DFT results

Task: estimate the RPBE result for the (001) surface of Co7GeSi17 [P21/m] (slab: large).
Answer: hydrogen adsorption energy calculated with the RPBE functional -0.24 eV, sulfur adsorption energy calculated with the RPBE functional -0.66 eV and RPBE adsorption energy difference E_ads(H) − E_ads(S) 0.43 eV

Task: estimate the RPBE result for the spinel MgV2O4(100) surface (slab: large).
Answer: hydrogen adsorption energy calculated with the RPBE functional 0.22 eV

Q: What does RPBE give for the Ba5Rh2(100) surface [C2/c, no. 15]?
A: The hydrogen adsorption energy calculated with the RPBE functional is -0.36 eV, the DFT-RPBE CH3 adsorption energy is 0.54 eV and the E_ads(H) − E_ads(CH3) (RPBE) is -0.90 eV.

Task: estimate the RPBE result for the NdPdZn(11-21) surface [P-62m, no. 189].
Answer: hydrogen adsorption energy calculated with the RPBE functional -0.43 eV